First-principles data

Calculations on Ti5VRu6 (Immm) with DFT (r2SCAN) yield a states at the Fermi level of 0.32 per eV per atom. Calculations on Au4Mg6Ba (P-6m2, #187) with DFT (r2SCAN) yield a states at the Fermi level of 0.49 per eV per atom.